Calculated properties

| compound | space group | functional | remark | result |
|---|---|---|---|---|
| amorphous Al38Zr24Ta21Nb17 oxide | - | r²SCAN+rVV10 | a learned potential made the glass | Cahill-Pohl minimum thermal conductivity at 300 K 1.1 W/(m K); Cahill-Pohl minimum thermal conductivity at high temperature 1.2 W/(m K); longitudinal speed of sound 5.66 km/s; transverse speed of sound 3.09 km/s |
| PbAg2S2 | P-3m1 | WC | doubtful: the gap is so narrow that the bands may be inverted | hole mass (harmonic mean over directions) 0.842 m_e |
| LiBa2AlS4 | P2_1/m | GGA-PBEsol | - | transverse speed of sound in a polycrystal 2.380 km/s; elastic Debye temperature 274.2 K |
| Ca2MgCu3As4 | P-4m2 | r²SCAN | - | states at the Fermi level 0.13 per eV per atom |
| C18H42N4O4 | P-1 | HSE | - | calculated least direct gap 7.16 eV; calculated band gap with spin-orbit coupling 7.14 eV |
| Fe3GaSi2 | P6/mmm | r²SCAN | - | shear modulus 97.6 GPa; Young's modulus 241 GPa; Poisson ratio 0.23; density 6.01 g/cm³; hydrostatic bulk modulus 150 GPa; universal anisotropy index 0.22 |
| AuIn3Sn | C2/m | r²SCAN | - | unscreened plasma energy of free electrons 5.53 eV; least unscreened plasma energy over polarisations 5.19 eV; lowest plasmon 11.57 eV; plasmonic quality −ε1/ε2 at 633 nm 1.1; sunlight absorbed by an opaque piece 21 %; daylight through a 10 nm film 14 % |
| Sr2PtO3 | Immm | r²SCAN | - | mean Bader basin volume (Sr) 16.3 Å³; mean Bader basin volume (Pt) 18.1 Å³; mean Bader basin volume (O) 13.6 Å³ |